Simulation summary

Ba2Zn15Ga2 in R-3m
functional: r²SCAN
volume: 17.6 Å³/atom

MoZrN2 in P-6m2
functional: r²SCAN
volume: 10.9 Å³/atom